Simulation summary

Formula & Space group & Functional & Result \\
\hline
CSiO4 & C2221 & PBE & cell volume V (24 atoms) 253.6 Å³; volume per atom 10.57 Å³ \\
YScO3 & Imma & SevenNet-0+D3(BJ) (machine-learned potential) & unit cell volume (20 atoms) 252.1 Å³ \\
SnInPSe & P3m1 & optB86b-vdW & unit-cell volume (Z = 1) 110.9 Å³ \\
K3AgSnS4 & P21 & r2SCAN & unit cell volume 527.0 Å³; number of atoms in the cell 18 \\